Simulation summary

compound	space group	method	result
CsZnPSe4	I222	r²SCAN+rVV10 with independent particles and HSE06's gap	electronic contribution to the relative permittivity at the independent-particle level 4.52; V_d 14.1; difference in optical absorption threshold between polarizations 0.15 eV; theoretical maximum solar cell efficiency for a film 500 nm thick 3.1 %; α at λ = 589 nm 0.00 per μm
Ac2CdO4	I4/mmm	an independent-particle absorption spectrum (r²SCAN, shifted to HSE06's gap)	electronic contribution to the relative permittivity at the independent-particle level 4.32; independent-particle birefringence Δn in the long-wavelength limit 0.081; long-wavelength refractive index (IPA) 2.08; difference in optical absorption threshold between polarizations 0.35 eV; calculated absorption onset relative to the band gap 1.96 eV